Compound & Space group & Functional & Square-wire resistivity ρ (w = 8 nm, T = 300 K) [uOhm cm] \\
\hline
hexagonal Ca2IZn2 & P63/mmc, No. 194 & PBEsol & 31.8 \\
tetragonal CsPd5Te2Tl & P4/mmm, No. 123 & PBEsol & 29.9 \\
orthorhombic GeIr & Pnma, No. 62 & PBEsol & 27.1 \\
TaH & P3121 & PBEsol & 21.4 \\
hexagonal Ir3P2Sc3Si & P-62m, No. 189 & PBEsol & 20.4 \\
Li2CuSi2 & I41/amd & PBEsol & 25.6 \\
tetragonal Al5LiNi & P4/mmm, No. 123 & PBEsol & 22.9 \\
tetragonal AuN2Th2 & I4/mmm, No. 139 & PBEsol & 29.2 \\
tetragonal H2InSc2 & I4/mmm, No. 139 & PBEsol & 25.5 \\
hexagonal BaCu2In3 & P6/mmm, No. 191 & PBEsol & 23.5 \\
orthorhombic NiPa & Cmcm, No. 63 & PBEsol & 28.0 \\
LaOsN2 & P4/mmm & PBEsol & 10.7 \\